Simulation summary

GGA-PBEsol gives Ga5Al3P8 (Amm2) an orientationally averaged effective hole mass (harmonic average) of 0.258 mₑ. r2SCAN meta-GGA predicts that HfPtSi (F-43m) has an elastic shear modulus of 73 GPa and an elastic modulus (E) of 192 GPa. r2SCAN meta-GGA gives Tm₄Ni₂InGe₄ (C2/m) a second-order elastic constant C44 of 75.7 GPa, a second-order elastic constant C55 of 54.1 GPa, a second-order elastic constant C66 of 71.4 GPa, a second-order elastic constant C15 of -12.0 GPa, a second-order elastic constant C25 of 8.8 GPa and a second-order elastic constant C35 of 2.5 GPa. r²SCAN+rVV10 predicts that C10H7Br2NO2 (P-1) has a DOS effective mass m_d* of the conduction band of 12 mₑ, an effective density of states in the conduction band at 300 K of 1.1e+21 per cm³, an energy separation between the two lowest conduction bands of 0.00 eV, a m_h of 4.4 mₑ, a hole density-of-states effective mass of 4.0 mₑ and an effective density of states in the valence band at 300 K of 2e+20 per cm³. r2SCAN meta-GGA gives HfCo2Au (P4/mmm) a softest optical mode frequency at q = 0 (negative if unstable) of 109.0 1/cm. r²SCAN + SOC predicts that holes in AgCuZnSnTe4 (I-4) (remark: The undoped crystal's own electrons and holes change the coefficient by 10 μV/K or more up to 10²⁰ per cm³ at 300 K, up to 10²⁰ at 600 K and up to 10²⁰ at 900 K, and the second set's often at heavier doping and lower temperature too. Those values, of which some even have their sign reversed, hang on the overlap, and on giving electrons and holes the same relaxation time. r2SCAN can close a real gap. HSE06 gives these bands a gap of 0.24 eV) has a (S²σ/τ)_max at T = 900 K subject to abs(S) ≥ 100 μV/K of 37 ×10¹⁰ W/(m K² s). r2SCAN meta-GGA gives ScHf4In5 (P4/mmm) an elastic shear modulus of 57.2 GPa, an elastic modulus (E) of 144 GPa, a Poisson coefficient of 0.26, a density ρ of 10.3 g/cc, a bulk modulus of 98.9 GPa and a universal anisotropy of 0.46. r²SCAN + SOC predicts that ordered Hg₀.₅Cd₀.₅Te (Cm) (remark: The undoped crystal's own electrons and holes change the coefficient by 10 μV/K or more up to 10¹⁸ per cm³ at 300 K, up to 10¹⁹ at 600 K and up to 10²⁰ at 900 K, and the second set's often at heavier doping and lower temperature too. Those values, of which some even have their sign reversed, hang on the gap, and on giving electrons and holes the same relaxation time. r2SCAN usually makes a gap too narrow. HSE06 gives these bands a gap of 0.45 eV) has a σ/τ at zero doping and T = 300 K of 0.093 ×10¹⁸ per Ω m s, a σ/τ at zero doping and T = 600 K of 0.57 ×10¹⁸ per Ω m s and a σ/τ at zero doping and T = 900 K of 1.3 ×10¹⁸ per Ω m s. r²SCAN+rVV10 gives Ga₂ZrBr₆ (P2₁/c) a DOS effective mass m_d* of the conduction band of 2.4 mₑ, an effective density of states in the conduction band at 300 K of 9.4e+19 per cm³, an energy separation between the two lowest conduction bands of 0.04 eV, a m_h of 1.8 mₑ, a hole density-of-states effective mass of 2.5 mₑ and an effective density of states in the valence band at 300 K of 1e+20 per cm³. r²SCAN with HSE06 band edges gives the S self-interstitial in GeS₂ (I4̄2d) (remark: further charges may be stable) a number of unpaired electrons in the +2 charge state of 0.00, a number of unpaired electrons in the +1 charge state of 1 and a number of unpaired electrons in the 0 charge state of 0.00. r²SCAN with HSE06 band edges gives a Ca vacancy in walstromite (BaCa₂Si₃O₉) (Wyckoff position 2i (0.27, 0.22, 0.49), at the chemical potential limit that most favours the defect) (remark: further charges may be stable) a formation energy with the Fermi level at midgap of 0.93 eV. r2SCAN meta-GGA gives ordered Mg₀.₅Hg₀.₅Se (I4̄2d) (ε_[001] = -2%, uniaxial) an average volume per atom of 27.7 Å3/atom. r²SCAN + SOC predicts that electrons as charge carriers in HgCrO₄ (Cmcm) has an absolute Seebeck coefficient S(T = 300 K) at doping level N = 1e+18 cm⁻³ of -601 μV/K, an absolute Seebeck coefficient S(T = 300 K) at doping level N = 1e+19 cm⁻³ of -403 μV/K, an absolute Seebeck coefficient S(T = 300 K) at doping level N = 1e+20 cm⁻³ of -210 μV/K and an absolute Seebeck coefficient S(T = 300 K) at doping level N = 1e+21 cm⁻³ of -62 μV/K. GGA-PBEsol predicts that Sr2SF2 (P-3m1) has a conduction-band effective mass of 0.47 mₑ. r²SCAN+rVV10 predicts that Ba₂Sc₂Bi₂P (I4/mmm) has a worst-axis ρ_0λ of 58.5 ×10⁻¹⁶ Ω m². r2SCAN meta-GGA predicts that La₂Rh₂H₅ (Imma) has a bare plasma frequency ω_pl of 4.83 eV, a r.m.s. Fermi speed of 5.68 ×10⁵ m/s, a λ × ρ_0 of 12.6 ×10⁻¹⁶ Ω m², an ω_p,min of 4.70 eV, a max. plasma freq. of 4.92 eV and a resistivity scaling figure of merit ρλ for the best axis of 12.0 ×10⁻¹⁶ Ω m².